Simulation summary

* Lu2RuZn (P4/mmm): linear response in r²SCAN e-ph coupling parameter λ from the r²SCAN meta-GGA 0.39
* Li3Pd2 (R-3m): linear response in r²SCAN e-ph coupling parameter λ from the r²SCAN meta-GGA 0.14
* RaSr3 (Pm-3m): linear response in r²SCAN e-ph coupling parameter λ from the r²SCAN meta-GGA 0.13
* RaNbO3 (Pm-3m): linear response in r²SCAN e-ph coupling parameter λ from the r²SCAN meta-GGA 0.21